Computed values

GeSnC (Ima2) by DFT (PBEsol) -> E_f 0.6 eV/atom
InGeS3 (C2/m) by HSE06 with spin–orbit coupling -> intrinsic Seebeck coefficient along the direction of highest electrical conductivity at 900 K -649 uV/K, Seebeck coefficient S of the undoped material at 900 K along the axis of second-highest conductivity -297 uV/K, undoped Seebeck coefficient along the third-best conducting direction at 900 K -215 uV/K